film of ScSi(111) on tetragonal HfO2(100); r²SCAN+rVV10; d_min (film–substrate): 2.00 Å; dipole-induced potential shift at the interface: 0.91 eV
film of hexagonal Co(0001) on AlSb(110); r²SCAN+rVV10; d_min (film–substrate): 2.41 Å; dipole-induced potential shift at the interface: 0.59 eV
Pm-3n Nb3Sn(110) on F-43m InSb(110); r²SCAN+rVV10; d_min (film–substrate): 2.74 Å; dipole-induced potential shift at the interface: -0.43 eV
film of Zr3O(0001) on ScAlN2(100) [wurtzite (11-20)]; r²SCAN+rVV10; d_min (film–substrate): 2.06 Å; dipole-induced potential shift at the interface: 0.06 eV
film of PtSi(100) on tetragonal HfO2(101); r²SCAN+rVV10; d_min (film–substrate): 1.67 Å; dipole-induced potential shift at the interface: 0.82 eV
film of Bi4Ge3O12(110) on cubic CdS(110); r²SCAN+rVV10; d_min (film–substrate): 2.20 Å
film of InPO4(011) on WO3(001); r²SCAN+rVV10; d_min (film–substrate): 2.06 Å; dipole-induced potential shift at the interface: 0.93 eV
Pm-3m ZrIr3(111) on C2/c Nb2O5(100); r²SCAN+rVV10; d_min (film–substrate): 2.06 Å; dipole-induced potential shift at the interface: -0.686 eV